Task: estimate the MACE-MPA-0 (machine-learned potential) result for La$_2$RhSe in P4/mmm.
Answer: shear modulus (VRH average) 25.28 GPa, modulus of elasticity (Hill average) 67.03 GPa, elastic tensor component C$_{11}$ 91.46 GPa, elastic tensor component C$_{12}$ 63.40 GPa, elastic tensor component C$_{13}$ 37.51 GPa and elastic tensor component C$_{33}$ 117.8 GPa

Q: What does MACE-MPA-0 (machine-learned potential) give for YRu2GeSi in I4mm?
A: The shear modulus (VRH average) is 63.34 GPa, the modulus of elasticity (Hill average) is 162.5 GPa, the elastic tensor component C$_{11}$ is 201.2 GPa, the elastic tensor component C$_{12}$ is 86.54 GPa, the elastic tensor component C$_{13}$ is 84.53 GPa and the elastic tensor component C$_{33}$ is 207.4 GPa.

Q: What does PET-OMAD-S (machine-learned potential) give for PtPdAgGa in P4mm?
A: The shear modulus (VRH average) is 54.85 GPa, the modulus of elasticity (Hill average) is 147.8 GPa, the elastic tensor component C$_{11}$ is 242.4 GPa, the elastic tensor component C$_{12}$ is 108.4 GPa, the elastic tensor component C$_{13}$ is 136.3 GPa and the elastic tensor component C$_{33}$ is 204.2 GPa.

Task: estimate the MACE-MPA-0+D3(BJ) (machine-learned potential) result for Sc$_2$MoN$_4$ in Fddd.
Answer: shear modulus (VRH average) 42.00 GPa, modulus of elasticity (Hill average) 114.7 GPa, maximum zone-centre phonon frequency ω$_{max}$ of the modelled cell 828.1 cm^-1, isotropic Poisson ratio (VRH) 0.365, polycrystalline longitudinal elastic wave velocity v$_l$ 6.631 km/s and S-wave velocity of the polycrystalline material 3.057 km/s

Q: What does MACE-MPA-0 (machine-learned potential) give for GaAl$_6$NP$_6$ in Cm?
A: The shear modulus (VRH average) is 44.85 GPa, the modulus of elasticity (Hill average) is 117.0 GPa, the isotropic Poisson ratio (VRH) is 0.304, the Vickers hardness predicted by an empirical model is 6.772 GPa, the polycrystalline longitudinal elastic wave velocity v$_l$ is 7.691 km/s and the S-wave velocity of the polycrystalline material is 4.080 km/s.

Task: estimate the rVV10 result for HfPt$_2$S$_2$Se$_4$ in P3m1.
Answer: shear modulus (VRH average) 26.38 GPa, modulus of elasticity (Hill average) 65.94 GPa, elastic tensor component C$_{11}$ 140.7 GPa, elastic tensor component C$_{12}$ 40.07 GPa, elastic tensor component C$_{13}$ 22.92 GPa and elastic tensor component C$_{33}$ 35.49 GPa

Q: What does PET-OMat-S (machine-learned potential) give for GaB$_3$N$_3$P in R3m?
A: The shear modulus (VRH average) is 113.9 GPa, the modulus of elasticity (Hill average) is 289.9 GPa, the elastic tensor component C$_{11}$ is 317.7 GPa, the elastic tensor component C$_{12}$ is 170.6 GPa, the elastic tensor component C$_{13}$ is 94.66 GPa and the elastic tensor component C$_{33}$ is 588.5 GPa.

Q: What does DFT-r2SCAN give for TiSi$_3$C$_4$ in Amm2?
A: The shear modulus (VRH average) is 126.7 GPa, the modulus of elasticity (Hill average) is 315.5 GPa, the isotropic Poisson ratio (VRH) is 0.245, the polycrystalline longitudinal elastic wave velocity v$_l$ is 10.52 km/s and the S-wave velocity of the polycrystalline material is 6.112 km/s.

Q: What does EAM (force field) give for CuAl4 in R-3m?
A: The shear modulus (VRH average) is 31.85 GPa, the modulus of elasticity (Hill average) is 85.09 GPa, the elastic tensor component C$_{11}$ is 143.9 GPa, the elastic tensor component C$_{12}$ is 71.91 GPa, the elastic tensor component C$_{13}$ is 60.53 GPa and the elastic tensor component C$_{33}$ is 112.9 GPa.

Q: What does SevenNet-0 (machine-learned potential) give for AgZnGaSe3 in Cm?
A: The shear modulus (VRH average) is 14.34 GPa, the modulus of elasticity (Hill average) is 39.19 GPa, the isotropic Poisson ratio (VRH) is 0.366, the polycrystalline longitudinal elastic wave velocity v$_l$ is 3.590 km/s, the S-wave velocity of the polycrystalline material is 1.648 km/s and the Debye characteristic temperature from elastic data is 188.7 K.

Q: What does PET-MAD-S 1.6 (machine-learned potential) give for NaLuPoTe in R3m (1 + 1 superlattice)?
A: The shear modulus (VRH average) is 20.93 GPa, the modulus of elasticity (Hill average) is 51.14 GPa, the maximum zone-centre phonon frequency ω$_{max}$ of the modelled cell is 140.3 cm^-1, the isotropic Poisson ratio (VRH) is 0.222, the polycrystalline longitudinal elastic wave velocity v$_l$ is 2.869 km/s and the S-wave velocity of the polycrystalline material is 1.716 km/s.

Task: estimate the rVV10 result for Pt$_3$Se$_4$S$_2$ in C2/m.
Answer: shear modulus (VRH average) 31.10 GPa, modulus of elasticity (Hill average) 77.87 GPa, maximum zone-centre phonon frequency ω$_{max}$ of the modelled cell 290.7 cm^-1 and isotropic Poisson ratio (VRH) 0.252

Task: estimate the PET-MAD-S 1.6 (machine-learned potential) result for tetragonal Ti3TaMoAl in I4/mmm.
Answer: shear modulus (VRH average) 27.10 GPa, modulus of elasticity (Hill average) 76.11 GPa, elastic tensor component C$_{11}$ 198.7 GPa, elastic tensor component C$_{12}$ 84.80 GPa, elastic tensor component C$_{13}$ 113.5 GPa and elastic tensor component C$_{33}$ 170.7 GPa

Q: What does PET-OMAD-S+D3(BJ) (machine-learned potential) give for monoclinic Mg3AsClI2 in Pm?
A: The shear modulus (VRH average) is 7.67 GPa, the modulus of elasticity (Hill average) is 20.79 GPa, the maximum zone-centre phonon frequency ω$_{max}$ of the modelled cell is 367.1 cm^-1, the isotropic Poisson ratio (VRH) is 0.355, the polycrystalline longitudinal elastic wave velocity v$_l$ is 3.149 km/s and the S-wave velocity of the polycrystalline material is 1.492 km/s.

Q: What does MACE-MPA-0 (machine-learned potential) give for Ba$_2$RuCuN in P4/mmm?
A: The shear modulus (VRH average) is 15.63 GPa, the modulus of elasticity (Hill average) is 41.28 GPa, the elastic tensor component C$_{11}$ is 59.67 GPa, the elastic tensor component C$_{12}$ is 10.04 GPa, the elastic tensor component C$_{13}$ is 18.29 GPa and the elastic tensor component C$_{33}$ is 177.7 GPa.

Task: estimate the PET-MAD-S 1.6 (machine-learned potential) result for ScLa$_2$Zn$_3$ in P4/mmm.
Answer: shear modulus (VRH average) 22.41 GPa, modulus of elasticity (Hill average) 58.87 GPa, elastic tensor component C$_{11}$ 64.06 GPa, elastic tensor component C$_{12}$ 41.06 GPa, elastic tensor component C$_{13}$ 46.42 GPa and elastic tensor component C$_{33}$ 86.27 GPa

Q: What does PET-OMAD-S (machine-learned potential) give for Au$_5$AgZn in P4/mmm?
A: The shear modulus (VRH average) is 29.17 GPa, the modulus of elasticity (Hill average) is 81.67 GPa, the elastic tensor component C$_{11}$ is 166.7 GPa, the elastic tensor component C$_{12}$ is 130.5 GPa, the elastic tensor component C$_{13}$ is 123.7 GPa and the elastic tensor component C$_{33}$ is 144.5 GPa.

Q: What does DFT-PBEsol give for Cd$_3$HgZn$_2$Te$_3$Se$_3$ in Cm?
A: The shear modulus (VRH average) is 17.50 GPa, the modulus of elasticity (Hill average) is 46.91 GPa, the maximum zone-centre phonon frequency ω$_{max}$ of the modelled cell is 206.8 cm^-1, the alloy formation enthalpy from the Cm parent compounds Cd$_3$HgZn$_2$Te$_6$ and Cd$_3$HgZn$_2$Se$_6$ is 10.59 meV/atom, the isotropic Poisson ratio (VRH) is 0.340 and the polycrystalline longitudinal elastic wave velocity v$_l$ is 3.431 km/s.

Task: estimate the SevenNet-l3i5 (machine-learned potential) result for Ti4B3C in Cm.
Answer: shear modulus (VRH average) 138.5 GPa, modulus of elasticity (Hill average) 342.1 GPa, maximum zone-centre phonon frequency ω$_{max}$ of the modelled cell 680.2 cm^-1, isotropic Poisson ratio (VRH) 0.235, polycrystalline longitudinal elastic wave velocity v$_l$ 9.174 km/s and S-wave velocity of the polycrystalline material 5.401 km/s

Q: What does SevenNet-0 (machine-learned potential) give for Al$_3$CuNi$_2$ in Imma?
A: The shear modulus (VRH average) is 40.12 GPa, the modulus of elasticity (Hill average) is 107.9 GPa, the maximum zone-centre phonon frequency ω$_{max}$ of the modelled cell is 350.2 cm^-1, the alloy formation enthalpy from the P6/mmm parent compounds AlCu and AlNi is -5.947 meV/atom, the isotropic Poisson ratio (VRH) is 0.345 and the polycrystalline longitudinal elastic wave velocity v$_l$ is 5.829 km/s.

Task: estimate the DFT-PBEsol result for CsNaPH in P3m1.
Answer: shear modulus (VRH average) 9.67 GPa, modulus of elasticity (Hill average) 24.24 GPa, elastic tensor component C$_{11}$ 37.54 GPa and elastic tensor component C$_{12}$ 15.06 GPa

Q: What does PET-OMat-S (machine-learned potential) give for CaCdP in C2/m?
A: The shear modulus (VRH average) is 25.63 GPa, the modulus of elasticity (Hill average) is 65.51 GPa, the maximum zone-centre phonon frequency ω$_{max}$ of the modelled cell is 259.4 cm^-1, the isotropic Poisson ratio (VRH) is 0.278, the polycrystalline longitudinal elastic wave velocity v$_l$ is 4.500 km/s and the S-wave velocity of the polycrystalline material is 2.494 km/s.

Q: What does PET-OMAD-S (machine-learned potential) give for K$_2$MgCdP$_2$ in P$\bar{4}$m2?
A: The shear modulus (VRH average) is 20.67 GPa, the modulus of elasticity (Hill average) is 50.83 GPa, the elastic tensor component C$_{11}$ is 77.82 GPa, the elastic tensor component C$_{12}$ is 11.01 GPa, the elastic tensor component C$_{13}$ is 16.25 GPa and the elastic tensor component C$_{33}$ is 45.74 GPa.

Q: What does PET-OMAD-S (machine-learned potential) give for CaAs$_2$O$_6$ in P$\bar{3}$1m?
A: The shear modulus (VRH average) is 62.04 GPa, the modulus of elasticity (Hill average) is 158.8 GPa, the elastic tensor component C$_{11}$ is 291.0 GPa, the elastic tensor component C$_{12}$ is 118.2 GPa, the elastic tensor component C$_{13}$ is 56.39 GPa and the elastic tensor component C$_{33}$ is 138.9 GPa.

Q: What does PET-OMAD-S (machine-learned potential) give for In$_2$ScAlAs$_4$ in R3m?
A: The shear modulus (VRH average) is 15.41 GPa, the modulus of elasticity (Hill average) is 42.45 GPa, the elastic tensor component C$_{11}$ is 86.36 GPa, the elastic tensor component C$_{12}$ is 42.48 GPa, the elastic tensor component C$_{13}$ is 40.25 GPa and the elastic tensor component C$_{33}$ is 102.9 GPa.

Task: estimate the MACE-MPA-0 (machine-learned potential) result for Co$_4$Pd$_3$Ir in Immm.
Answer: shear modulus (VRH average) 88.71 GPa, modulus of elasticity (Hill average) 231.6 GPa, isotropic Poisson ratio (VRH) 0.305, polycrystalline longitudinal elastic wave velocity v$_l$ 5.197 km/s, S-wave velocity of the polycrystalline material 2.751 km/s and Debye characteristic temperature from elastic data 387.0 K

Q: What does SevenNet-0 (machine-learned potential) give for Al$_3$Se$_3$S in R$\bar{3}$m?
A: The shear modulus (VRH average) is 26.75 GPa, the modulus of elasticity (Hill average) is 71.10 GPa, the elastic tensor component C$_{11}$ is 108.7 GPa, the elastic tensor component C$_{12}$ is 47.76 GPa, the elastic tensor component C$_{13}$ is 46.56 GPa and the elastic tensor component C$_{33}$ is 126.7 GPa.

Q: What does MACE-MPA-0 (machine-learned potential) give for NiSnBi2 in P3m1?
A: The shear modulus (VRH average) is 5.80 GPa, the modulus of elasticity (Hill average) is 16.59 GPa, the elastic tensor component C$_{11}$ is 48.71 GPa, the elastic tensor component C$_{12}$ is 38.61 GPa, the elastic tensor component C$_{13}$ is 30.40 GPa and the elastic tensor component C$_{33}$ is 69.58 GPa.

Task: estimate the DFT-PBEsol result for PbCdSn$_2$Se$_4$ in Pmmm.
Answer: shear modulus (VRH average) 26.88 GPa, modulus of elasticity (Hill average) 69.83 GPa, isotropic Poisson ratio (VRH) 0.299, polycrystalline longitudinal elastic wave velocity v$_l$ 3.654 km/s, S-wave velocity of the polycrystalline material 1.956 km/s and Debye characteristic temperature from elastic data 220.1 K

Task: estimate the PET-OMat-S (machine-learned potential) result for Mn$_2$FeRh$_2$CoAl$_2$ in P$\bar{4}$m2.
Answer: shear modulus (VRH average) 87.74 GPa, modulus of elasticity (Hill average) 222.0 GPa, elastic tensor component C$_{11}$ 295.2 GPa, elastic tensor component C$_{12}$ 59.85 GPa, elastic tensor component C$_{13}$ 119.2 GPa and elastic tensor component C$_{33}$ 232.1 GPa

Q: What does SevenNet-l3i5 (machine-learned potential) give for CuAu-ordered InGaSb$_2$?
A: The shear modulus (VRH average) is 14.84 GPa, the modulus of elasticity (Hill average) is 38.64 GPa, the elastic tensor component C$_{11}$ is 56.30 GPa, the elastic tensor component C$_{12}$ is 17.95 GPa, the elastic tensor component C$_{13}$ is 24.38 GPa and the elastic tensor component C$_{33}$ is 46.16 GPa.

Task: estimate the PET-MAD-S 1.6 (machine-learned potential) result for InGaAlBAs$_2$N$_2$ in P1.
Answer: shear modulus (VRH average) 42.58 GPa, modulus of elasticity (Hill average) 107.0 GPa, maximum zone-centre phonon frequency ω$_{max}$ of the modelled cell 1199 cm^-1, isotropic Poisson ratio (VRH) 0.257, polycrystalline longitudinal elastic wave velocity v$_l$ 4.933 km/s and S-wave velocity of the polycrystalline material 2.822 km/s